First-principles data

formula  space group  functional  result
Cu2MnSiS4  I-42m  BEEF-vdW  unit cell volume (Z = 2) 304.4 Å³
Tl4As2S5  Cm  HSE06+D3  unit cell volume 568.9 Å³; number of formula units Z 2; volume per atom 25.86 Å³
Zr2Co  I4/mmm  MACE-MPA-0 (machine-learned potential)  unit cell volume 111.5 Å³; number of atoms in the cell 6; volume per atom 18.58 Å³
InGeO  P42/mcm  r²SCAN+rVV10  unit cell volume 1452 Å³; number of atoms in the cell 72
SrYPt2  P4/mmm  r²SCAN  unit cell volume 91.64 Å³; number of formula units Z 1
Ba2CmMoO6  P-1  r²SCAN+U  unit cell volume 154.5 Å³; number of atoms in the cell 10
Sc2GeSe  Cmcm  r²SCAN  unit cell volume 316.8 Å³; number of formula units Z 4; volume per atom 19.80 Å³
NaGdPb  P63/mmc  GGA-PBE  unit cell volume (Z = 2) 171.4 Å³; volume per atom 28.57 Å³
BaTl2As2  R-3m  MACE-MPA-0 (machine-learned potential)  unit cell volume (hexagonal axes, Z = 3) 491.9 Å³
MoPt2  Immm  PET-OMAD-S (machine-learned potential)  unit cell volume (6 atoms) 89.15 Å³; volume per atom 14.86 Å³
Hf4MoIr3  I4/mmm  GGA-PBEsol  unit cell volume 273.1 Å³; number of atoms in the cell 16; volume per atom 17.07 Å³
Zn2In2S5  R3m  r²SCAN+rVV10  unit cell volume (hexagonal axes, 27 atoms) 583.5 Å³
AgZn2InSe4  I-42m  SevenNet-0 (machine-learned potential)  unit cell volume 420.5 Å³; number of formula units Z 2; volume per atom 26.28 Å³
ZrCu3Si2  P4/nmm  r²SCAN  unit cell volume 169.4 Å³; number of formula units Z 2
Ti3MoSi4  Pm  SevenNet-l3i5 (machine-learned potential)  unit cell volume (8 atoms) 117.9 Å³
Ti4PdCu  I422  PET-OMat-S (machine-learned potential)  unit cell volume (12 atoms) 193.6 Å³